* orthorhombic praseodymium ytterbium selenide (PrYbSe₃) [Cmcm, orthorhombic]: r2SCAN+rVV10 (remark: 4f levels left out) states at Fermi level 0.30 per eV per atom, unenhanced Sommerfeld coefficient 3.50 mJ/(mol K²), density 6.93 g/cm³, net moment without the 4f moments of Pr 0.00 μB per formula unit, formation energy with spin-orbit coupling -2.070 eV/atom
* tetragonal chromium palladium antimonide (CrPd₆Sb) [P4/mmm, tetragonal]: r2SCAN energy above hull 27 meV/atom, cohesive energy 4.10 eV/atom, states at Fermi level 0.68 per eV per atom, unenhanced Sommerfeld coefficient 12.88 mJ/(mol K²), density 10.89 g/cm³, formation energy with spin-orbit coupling -0.262 eV/atom
* NbWB4 [R3m], 1 + 1 superlattice: PBEsol+DMFT electronic heat capacity coefficient γ 3.276 mJ/(mol K²)
* hexagonal intermetallic Zr₆CuBi₂ [P6̄2m, hexagonal]: r2SCAN energy above hull 0.0 meV/atom, cohesive energy 5.10 eV/atom, states at Fermi level 0.76 per eV per atom, unenhanced Sommerfeld coefficient 16.02 mJ/(mol K²), density 8.46 g/cm³, formation energy with spin-orbit coupling -0.349 eV/atom
* Mn8Co [I4/mmm]: PBEsol+DMFT (remark: not the ground state) electronic heat capacity coefficient γ 63.459 mJ/(mol K²)
* trigonal cobalt titanium ruthenium oxide (CoTiRuO₆) [P3̄1c, trigonal]: r2SCAN+U energy above hull 95 meV/atom, states at Fermi level 0.29 per eV per atom, unenhanced Sommerfeld coefficient 6.12 mJ/(mol K²), density 5.39 g/cm³
* cubic titanium niobium nitride (Ti₃NbN₄) [Pm3̄m, cubic]: r2SCAN isochoric heat capacity (50 K) 15.2 J/(mol K), isochoric heat capacity (100 K) 58.4 J/(mol K), isochoric heat capacity (200 K) 118.4 J/(mol K), isochoric heat capacity (298 K) 152.0 J/(mol K), isochoric heat capacity (600 K) 184.8 J/(mol K), isochoric heat capacity (1000 K) 194.4 J/(mol K)
* L1₂-ordered AgPt₃: r2SCAN isochoric heat capacity (50 K) 43.2 J/(mol K), isochoric heat capacity (100 K) 76.8 J/(mol K), isochoric heat capacity (200 K) 93.2 J/(mol K), isochoric heat capacity (298 K) 96.8 J/(mol K), isochoric heat capacity (600 K) 98.8 J/(mol K), isochoric heat capacity (1000 K) 99.6 J/(mol K)